Calculations on hexagonal WHgSe2 (space group P-6m2, hexagonal) (carriers: electrons, per-atom: 0.05) with r2SCAN meta-GGA yield a superconducting temperature with 0.05 electrons per atom in r2SCAN of 2.0 K, a superconducting temperature by anisotropic theory with 0.05 electrons per atom in r2SCAN of 2.7 K, an electron-phonon coupling λ with 0.05 electrons per atom in r2SCAN of 0.56 and a logarithmic mean energy of the phonons that couple with 0.05 electrons per atom in r2SCAN of 10.5 meV.